Calculated properties

| Compound | Symmetry | System | Method | Seebeck coefficient α for a doping density of 1e+18/cm³ at 600 K [μV/K] | Seebeck coefficient α for a doping density of 1e+19/cm³ at 600 K [μV/K] | Seebeck coefficient α for a doping density of 1e+20/cm³ at 600 K [μV/K] | Seebeck coefficient α for a doping density of 1e+21/cm³ at 600 K [μV/K] |
|---|---|---|---|---|---|---|---|
| K2TiS3 | C2/c | electrons | HSE06 + spin-orbit coupling | -687 | -489 | -291 | -90 |